rutile MnF2 was studied in B3LYP, where its bulk modulus equals 88 GPa. In experiments on MnF2 (P42/mnm), the bulk modulus is 88.8 GPa (rutile, 300 K, adiabatic, Hill average of single-crystal constants, pulse ultrasonic).
LiSc2HfO2N2 (#47) was studied in r²SCAN, where its bulk modulus equals 213 GPa.
BaAgZn (#187) was studied in r²SCAN, where its bulk modulus equals 34 GPa.
Within r²SCAN, Zn6Fe10S21 (#1) is found to have a bulk modulus of 42 GPa.